Simulation summary

Within PBE, MnNiAs [F-43m] is found to have a unit-cell volume of 178.9 Å³ and a number of atoms in the cell of 12.

Lu2AuO2 [I4/mmm] was studied in optB88-vdW, where its volume of the unit cell equals 167.8 Å³ and its number of atoms in the cell equals 10.

Nb3Mn2Pd [P4/mmm] was studied in r²SCAN, where its cell volume (6 atoms) equals 90.01 Å³ and its volume per atom equals 15.00 Å³.

tetragonal BaLu2PdO5 [P4/mbm, tetragonal] was studied in r²SCAN, where its cell volume equals 239.9 Å³ and its number of formula units Z equals 2.